First-principles data

- AlB3As4 in Imm2: GFN1-xTB (tight binding) (remark: doubtful: it relaxed to a cell whose proportions differ from the given one's by over 8%) cell volume (16 atoms) 266.3 Å³
- BePt in P4/mmm: PBEsol cell volume (Z = 1) 22.46 Å³
- MoCoSe4 in P2/c: BEEF-vdW cell volume (12 atoms) 230.7 Å³
- ScAuZnIn in F-43m: SCAN+rVV10 cell volume (16 atoms) 287.9 Å³